DFT results

Compound  Space group  Method  Result
Rb2NaTa3O9  No. 164  r2SCAN  calculated E_g^dir 2.469 eV
Li4VO4F  No. 9  HSE06  calculated smallest direct gap 5.82 eV; calculated band gap in the presence of spin-orbit coupling 5.73 eV
Cs2BrClF8  No. 71  r2SCAN shifted to the HSE06 gap  index of refraction along a at a wavelength of 589 nm 1.43; index of refraction along b at a wavelength of 589 nm 1.79; refractive index along the c axis at 589 nm 1.80
HfZrBi  No. 129  r2SCAN  Hf 5d partial density of states at the Fermi level per eV per Hf atom 0.81; Zr 4d partial density of states at the Fermi level per eV per Zr atom 1.11; Bi 6s partial density of states at the Fermi level per eV per Bi atom 0.010; Bi 6p partial density of states at the Fermi level per eV per Bi atom 0.074